ZrHfN2 (R-3m), temperature: 1600
functional: PET-MAD, by classical dynamics
average linear CTE (300–1600 K, MD with a universal MLIP): 8.4 ppm/K